Computed values

We ran r²SCAN on RhY2Ge2 (P4/mbm) and found that its cell volume (Z = 2) is 199.6 Å³.
We ran PET-OMat-S (machine-learned potential) on Hf3ZrSi4 (Pmm2) and found that its cell volume is 143.3 Å³ and its number of atoms in the cell is 8.
When WNbC2 (R3m) is calculated with r²SCAN, the cell volume (hexagonal axes, 12 atoms) is 131.0 Å³.
When NiScSb (P63/mmc) is calculated with r²SCAN, the cell volume is 222.1 Å³ and the number of formula units Z is 4.
When Sr4SbBiO (I4mm) is calculated with MACE-MPA-0+D3(BJ) (machine-learned potential), the cell volume is 424.4 Å³ and the number of formula units Z is 2.
We ran GGA-PBEsol on Mn3ISn2N (R3m) and found that its cell volume (hexagonal axes) is 337.3 Å³, its number of atoms in the cell is 21 and its volume per atom is 16.06 Å³.
When MgCu2-type Al2Sc is calculated with PET-MAD-S 1.6 (machine-learned potential), the cell volume (Z = 8) is 427.5 Å³.
We ran r²SCAN on Nb2NaLiO6 (Pmm2) and found that its cell volume is 125.5 Å³ and its number of formula units Z is 1.
When C5H12O4 (I-4) is calculated with r2SCAN+rVV10, the cell volume (42 atoms) is 300.7 Å³ and the volume per atom is 7.160 Å³.
We ran rev-vdW-DF2 on SnZrSe4 (P-3m1) and found that its cell volume is 154.7 Å³, its number of atoms in the cell is 6 and its volume per atom is 25.79 Å³.
When Ca2RuZn6 (P-3m1) is calculated with HSE, the cell volume is 168.2 Å³, the number of atoms in the cell is 9 and the volume per atom is 18.69 Å³.
We ran GGA-PBEsol on MnNiSrGe2 (I-4m2) and found that its cell volume is 179.2 Å³ and its number of atoms in the cell is 10.
We ran GGA-PBEsol on HgZnSTe (P3m1) and found that its cell volume (4 atoms) is 105.7 Å³.
We ran HSE on CdAg2GeSe2Te2 (C2) and found that its cell volume is 470.5 Å³, its number of formula units Z is 2 and its volume per atom is 29.41 Å³.
We ran r2SCAN+rVV10 on In4HfSe2S6 (R3m) and found that its cell volume (hexagonal axes) is 939.9 Å³ and its number of formula units Z is 3.
When Gd2W4O15 (P21/c) is calculated with r²SCAN, the cell volume is 686.3 Å³ and the number of formula units Z is 2.